HSE06 predicts that Ba1 F6 Ni1 Sr1 (space group P-31c, no. 163) has a size of the largest magnetic moment inside any nickel atomic sphere of 1.77 μB. HSE06 predicts that F7 Na2 W1 (space group C2/c, no. 15) has a size of the largest magnetic moment inside any tungsten atomic sphere of 0.47 μB. HSE06 gives Ba2 Ir1 O6 (space group Fm-3m, no. 225) a size of the largest magnetic moment inside any iridium atomic sphere of 0.41 μB. HSE06 gives S1 Sc2 (space group P6_3/mmc, no. 194) a size of the largest magnetic moment inside any scandium atomic sphere of 0.33 μB. HSE06 gives La7ReCl12 (space group R-3) a size of the largest magnetic moment inside any lanthanum atomic sphere of 0.10 μB. HSE06 predicts that Ca1 O8 P2 W1 (space group C2/m, no. 12) has a size of the largest magnetic moment inside any tungsten atomic sphere of 0.91 μB. HSE06 gives Fe1 O6 Pt1 Sb1 (space group P-31c, no. 163) a size of the largest magnetic moment inside any iron atomic sphere of 4.12 μB. HSE06 predicts that Cl6 Mn1 Ni1 Rb2 (space group R-3m, no. 166) has a size of the largest magnetic moment inside any manganese atomic sphere of 4.43 μB and a size of the largest magnetic moment inside any nickel atomic sphere of 1.68 μB. HSE06 gives Cl8 Fe3 Li1 (space group C2/m, no. 12) a size of the largest magnetic moment inside any iron atomic sphere of 4.11 μB and a size of the largest magnetic moment inside any chlorine atomic sphere of 0.15 μB. HSE06 gives Ga1 Mo4 S8 (space group R3m, no. 160) a size of the largest magnetic moment inside any molybdenum atomic sphere of 0.18 μB. HSE06 predicts that Ag1 Hg5 O6 (space group P-1, no. 2) has a size of the largest magnetic moment inside any silver atomic sphere of 0.45 μB and a size of the largest magnetic moment inside any oxygen atomic sphere of 0.14 μB. HSE06 predicts that F12 Mn4 Sr1 (space group Im-3m, no. 229) has a size of the largest magnetic moment inside any manganese atomic sphere of 3.89 μB.